Rh4La3Ge16 in I4/mmm, no. 139 by DFT-r2SCAN => net magnetic moment μ 0.00 μB/atom
Y2O2(CN2) in P-3m1 by r2SCAN+rVV10 => net magnetic moment μ 0.00 μB/atom
Mg2SrN2 in P-3m1, no. 164 by r2SCAN+rVV10 => net magnetic moment μ 0.00 μB/atom
Co2Mn3O8 in Pmn21 by r2SCAN+U => net magnetic moment μ 0.23 μB/atom
Ba2BiInO6 in C2/m by DFT-r2SCAN => net magnetic moment μ 0.00 μB/atom
Fe2Ga3 in P4/m by DFT-r2SCAN => net magnetic moment μ 0.76 μB/atom
Ru2MgNaP2 in P4mm, no. 99 by DFT-r2SCAN => net magnetic moment μ 0.00 μB/atom
NdCsO2 in P6_3/mmc, no. 194 by DFT-r2SCAN (remark: 4f moments left out) => net magnetic moment μ 0.00 μB/atom
Mo2Pr2O7 in I4_1/a, no. 88 by r2SCAN+U (remark: 4f moments left out) => net magnetic moment μ 0.36 μB/atom
Pt3BaB2 in P6/mmm, no. 191 by DFT-PBE => net magnetic moment μ 0.00 μB/atom
Cu4Ni8FeLa in I4/mcm, no. 140 by DFT-r2SCAN => net magnetic moment μ 0.48 μB/atom
Zn2Mg2Si5P7 in P2, no. 3 by DFT-r2SCAN => net magnetic moment μ 0.00 μB/atom
Cs3CuBi2 in C2/m by DFT-r2SCAN => net magnetic moment μ 0.00 μB/atom
InAuZr in F-43m, no. 216 by DFT-r2SCAN => net magnetic moment μ 0.00 μB/atom
La2CaH8 in P-3m1, no. 164 by DFT-r2SCAN => net magnetic moment μ 0.00 μB/atom
PdCl2 in C2/m by r2SCAN+rVV10 => net magnetic moment μ 0.00 μB/atom